Computed values

Ni4BGe (P4/mmm) / PET-OMat-S (machine-learned potential) / cell volume V (6 atoms): 68.81 Å³
Ge1 O10 U1 V2 (C2/c, no. 15) / r²SCAN / cell volume V: 663.6 Å³ / number of atoms in the cell: 56